monoclinic Hf₂Ir₆Pt₃Zr (C2/m) was studied in DFT-PBEsol, where its cell volume (Z = 2) equals 367.5 Å³ and its volume per atom equals 15.31 Å³.
rhombohedral AlBi₄In₃ (R3m) was studied in OFR2, where its cell volume (hexagonal axes) equals 864.5 Å³, its number of formula units Z equals 3 and its volume per atom equals 36.02 Å³.
orthorhombic GeNi₄P (Pnma) was studied in DFT (r2SCAN), where its cell volume equals 273.4 Å³ and its number of formula units Z equals 4.
Within PET-OMAD-S (machine-learned potential), CrB-type scandium monosilicide (Cmcm) is found to have a cell volume (Z = 4) of 141.0 Å³.
orthorhombic BaO₆SnZr₂ (Pmm2) was studied in WC, where its cell volume equals 145.5 Å³ and its number of atoms in the cell equals 10.
Within HSE06+D3(BJ), TiReSSe3 (P3m1) is found to have a cell volume of 113.4 Å³ and a number of atoms in the cell of 6.
Within rev-vdW-DF2, hexagonal IPRu (P6̄m2) is found to have a cell volume (Z = 2) of 127.1 Å³.
orthorhombic Cu₂HfPdSc₂Zn₃ (Amm2) was studied in PET-OMat-S (machine-learned potential), where its cell volume (18 atoms) equals 298.5 Å³.